DFT results

Formula & Space group & Functional & Result \\
\hline
La$_{2}$V$_{2}$N$_{5}$ & C2/m & r2SCAN & states at the Fermi level per eV per atom of its element (La 5d) 0.21; states at the Fermi level per eV per atom of its element (La 4f) 0.045; states at the Fermi level per eV per atom of its element (V 3d) 0.79; states at the Fermi level per eV per atom of its element (N 2p) 0.12 \\
Sr$_{3}$Au$_{3}$Ge$_{2}$ & Cmcm & r2SCAN & states at the Fermi level per eV per atom of its element (Sr 4d) 0.22; states at the Fermi level per eV per atom of its element (Au 5d) 0.073; states at the Fermi level per eV per atom of its element (Ge 4s) 0.014; states at the Fermi level per eV per atom of its element (Ge 4p) 0.47 \\
MgZnSn$_{2}$ & P4/mmm & r2SCAN & states at the Fermi level per eV per atom of its element (Zn 3d) 0.008; states at the Fermi level per eV per atom of its element (Sn 5s) 0.079; states at the Fermi level per eV per atom of its element (Sn 5p) 0.43 \\
Ba$_{2}$SrSnN & P4/mmm & r2SCAN+rVV10 & states at the Fermi level per eV per atom of its element (Ba 5d) 0.36; states at the Fermi level per eV per atom of its element (Sr 4d) 0.26; states at the Fermi level per eV per atom of its element (Sn 5s) 0.009; states at the Fermi level per eV per atom of its element (Sn 5p) 1.54; states at the Fermi level per eV per atom of its element (N 2p) 0.31 \\
MnOAt$_{2}$ & C2/m & r2SCAN+U+rVV10 & states at the Fermi level per eV per atom of its element (Mn 3d) 0.031; states at the Fermi level per eV per atom of its element (O 2p) 0.029; states at the Fermi level per eV per atom of its element (At 6p) 0.26 \\
NiPdCuGa & I-4m2 & r2SCAN & states at the Fermi level per eV per atom of its element (Ni 3d) 0.36; states at the Fermi level per eV per atom of its element (Pd 4d) 0.14; states at the Fermi level per eV per atom of its element (Cu 3d) 0.11; states at the Fermi level per eV per atom of its element (Ga 4s) 0.051; states at the Fermi level per eV per atom of its element (Ga 4p) 0.26 \\
Mg3Pd3Zn2 & Immm & r2SCAN & states at the Fermi level per eV per atom of its element (Pd 4d) 0.099; states at the Fermi level per eV per atom of its element (Zn 3d) 0.004 \\
La$_{2}$Ir$_{4}$InGa$_{3}$ & P$\bar{4}$m2 & r2SCAN & states at the Fermi level per eV per atom of its element (La 5d) 0.41; states at the Fermi level per eV per atom of its element (La 4f) 0.062; states at the Fermi level per eV per atom of its element (Ir 5d) 0.32; states at the Fermi level per eV per atom of its element (In 5s) 0.062; states at the Fermi level per eV per atom of its element (In 5p) 0.35; states at the Fermi level per eV per atom of its element (Ga 4s) 0.056 \\
LuTaB$_{4}$ & Immm & r2SCAN & states at the Fermi level per eV per atom of its element (Lu 5d) 0.14; states at the Fermi level per eV per atom of its element (Lu 4f) 0.008; states at the Fermi level per eV per atom of its element (Ta 5d) 0.36; states at the Fermi level per eV per atom of its element (B 2p) 0.046 \\
Sc$_{6}$As$_{3}$TeS$_{2}$ & C2/m & r2SCAN & states at the Fermi level per eV per atom of its element (Sc 3d) 0.67; states at the Fermi level per eV per atom of its element (As 4s) 0.003; states at the Fermi level per eV per atom of its element (As 4p) 0.062; states at the Fermi level per eV per atom of its element (Te 5s) 0.003; states at the Fermi level per eV per atom of its element (Te 5p) 0.085; states at the Fermi level per eV per atom of its element (S 3p) 0.052 \\
Y$_{3}$RhPt$_{2}$InGe$_{2}$ & Amm2 & r2SCAN & states at the Fermi level per eV per atom of its element (Y 4d) 0.49; states at the Fermi level per eV per atom of its element (Rh 4d) 0.35; states at the Fermi level per eV per atom of its element (Pt 5d) 0.15; states at the Fermi level per eV per atom of its element (In 5s) 0.013; states at the Fermi level per eV per atom of its element (In 5p) 0.46; states at the Fermi level per eV per atom of its element (Ge 4s) 0.016 \\
Y$_{4}$NiSn$_{8}$ & Pmm2 & r2SCAN & states at the Fermi level per eV per atom of its element (Y 4d) 0.42; states at the Fermi level per eV per atom of its element (Ni 3d) 0.34; states at the Fermi level per eV per atom of its element (Sn 5s) 0.031; states at the Fermi level per eV per atom of its element (Sn 5p) 0.23 \\
ScZr3Co2 & Pmc21 & r2SCAN & states at the Fermi level per eV per atom of its element (Sc 3d) 0.86; states at the Fermi level per eV per atom of its element (Zr 4d) 0.93; states at the Fermi level per eV per atom of its element (Co 3d) 0.48 \\
La$_{5}$ScAg$_{6}$ & Immm & r2SCAN & states at the Fermi level per eV per atom of its element (La 5d) 1.23; states at the Fermi level per eV per atom of its element (La 4f) 0.12; states at the Fermi level per eV per atom of its element (Sc 3d) 0.96; states at the Fermi level per eV per atom of its element (Ag 4d) 0.065 \\
TiNiRh$_{4}$Zn$_{2}$ & P4/mmm & r2SCAN & states at the Fermi level per eV per atom of its element (Ti 3d) 0.25; states at the Fermi level per eV per atom of its element (Ni 3d) 0.15; states at the Fermi level per eV per atom of its element (Rh 4d) 0.22; states at the Fermi level per eV per atom of its element (Zn 3d) 0.007 \\
MnFe$_{2}$Pt & I4/mmm & r2SCAN & states at the Fermi level per eV per atom of its element (Mn 3d) 0.40; states at the Fermi level per eV per atom of its element (Fe 3d) 0.71; states at the Fermi level per eV per atom of its element (Pt 5d) 0.26 \\
Zr$_{8}$C$_{2}$N$_{3}$ & C2/m & r2SCAN & states at the Fermi level per eV per atom of its element (Zr 4d) 0.63; states at the Fermi level per eV per atom of its element (C 2p) 0.15; states at the Fermi level per eV per atom of its element (N 2p) 0.090 \\
TaZnGa$_{2}$ & I$\bar{4}$m2 & r2SCAN & states at the Fermi level per eV per atom of its element (Ta 5d) 0.67; states at the Fermi level per eV per atom of its element (Zn 3d) 0.016; states at the Fermi level per eV per atom of its element (Ga 4s) 0.011; states at the Fermi level per eV per atom of its element (Ga 4p) 0.14 \\
WCr$_{3}$B$_{2}$ & Fmm2 & r2SCAN & states at the Fermi level per eV per atom of its element (W 5d) 0.49; states at the Fermi level per eV per atom of its element (Cr 3d) 1.17; states at the Fermi level per eV per atom of its element (B 2p) 0.081 \\
ScTiCuZn & F$\bar{4}$3m & r2SCAN & states at the Fermi level per eV per atom of its element (Sc 3d) 0.74; states at the Fermi level per eV per atom of its element (Ti 3d) 0.73; states at the Fermi level per eV per atom of its element (Cu 3d) 0.11; states at the Fermi level per eV per atom of its element (Zn 3d) 0.010 \\
Y$_{2}$Sc$_{2}$BCl$_{5}$ & C2/m & r2SCAN & states at the Fermi level per eV per atom of its element (Y 4d) 0.72; states at the Fermi level per eV per atom of its element (Sc 3d) 0.95; states at the Fermi level per eV per atom of its element (B 2p) 0.061; states at the Fermi level per eV per atom of its element (Cl 3p) 0.030 \\
AlB2-type CaGa2 & P6/mmm & r2SCAN & states at the Fermi level per eV per atom of its element (Ca 3d) 0.43; states at the Fermi level per eV per atom of its element (Ga 4s) 0.005; states at the Fermi level per eV per atom of its element (Ga 4p) 0.44 \\
La$_{2}$Ir$_{4}$ZnAs$_{3}$ & P$\bar{4}$m2 & r2SCAN & states at the Fermi level per eV per atom of its element (La 5d) 0.56; states at the Fermi level per eV per atom of its element (La 4f) 0.093; states at the Fermi level per eV per atom of its element (Ir 5d) 0.35; states at the Fermi level per eV per atom of its element (Zn 3d) 0.016; states at the Fermi level per eV per atom of its element (As 4s) 0.031; states at the Fermi level per eV per atom of its element (As 4p) 0.21 \\
Ag$_{2}$GaGeS$_{4}$ & I$\bar{4}$ & r2SCAN & states at the Fermi level per eV per atom of its element (Ag 4d) 0.048; states at the Fermi level per eV per atom of its element (Ga 4s) 0.020; states at the Fermi level per eV per atom of its element (Ga 4p) 0.067; states at the Fermi level per eV per atom of its element (Ge 4s) 0.53; states at the Fermi level per eV per atom of its element (Ge 4p) 0.006; states at the Fermi level per eV per atom of its element (S 3p) 0.30 \\
Ca$_{2}$Pd$_{4}$InSn$_{3}$ & P$\bar{4}$m2 & r2SCAN & states at the Fermi level per eV per atom of its element (Ca 3d) 0.44; states at the Fermi level per eV per atom of its element (Pd 4d) 0.26; states at the Fermi level per eV per atom of its element (In 5s) 0.061; states at the Fermi level per eV per atom of its element (In 5p) 0.57; states at the Fermi level per eV per atom of its element (Sn 5s) 0.046; states at the Fermi level per eV per atom of its element (Sn 5p) 0.61 \\
Pd$_{3}$PtCu & P2$_{1}$/m & r2SCAN & states at the Fermi level per eV per atom of its element (Pd 4d) 1.04; states at the Fermi level per eV per atom of its element (Pt 5d) 1.42; states at the Fermi level per eV per atom of its element (Cu 3d) 0.36 \\
Mn$_{6}$Si$_{2}$B & P$\bar{6}$2m & r2SCAN & states at the Fermi level per eV per atom of its element (Mn 3d) 0.50; states at the Fermi level per eV per atom of its element (Si 3p) 0.20; states at the Fermi level per eV per atom of its element (B 2p) 0.16 \\
Co$_{5}$Ge$_{3}$ & C2/c & r2SCAN & states at the Fermi level per eV per atom of its element (Co 3d) 0.49; states at the Fermi level per eV per atom of its element (Ge 4s) 0.017; states at the Fermi level per eV per atom of its element (Ge 4p) 0.081 \\
TaNb & P2$_{1}$/m & r2SCAN & states at the Fermi level per eV per atom of its element (Ta 5d) 1.15; states at the Fermi level per eV per atom of its element (Nb 4d) 1.06 \\
CrFeIr6 & P4/mmm & r2SCAN & states at the Fermi level per eV per atom of its element (Cr 3d) 0.89; states at the Fermi level per eV per atom of its element (Fe 3d) 0.60; states at the Fermi level per eV per atom of its element (Ir 5d) 0.71 \\
Hf$_{5}$Al$_{3}$N & P6$_{3}$/mcm & r2SCAN & states at the Fermi level per eV per atom of its element (Hf 5d) 0.83; states at the Fermi level per eV per atom of its element (Al 3p) 0.20; states at the Fermi level per eV per atom of its element (N 2p) 0.055 \\
LaTl$_{2}$Sn & P4/mmm & r2SCAN & states at the Fermi level per eV per atom of its element (La 5d) 0.63; states at the Fermi level per eV per atom of its element (La 4f) 0.17; states at the Fermi level per eV per atom of its element (Tl 6s) 0.11; states at the Fermi level per eV per atom of its element (Tl 6p) 0.39; states at the Fermi level per eV per atom of its element (Sn 5s) 0.065; states at the Fermi level per eV per atom of its element (Sn 5p) 0.49 \\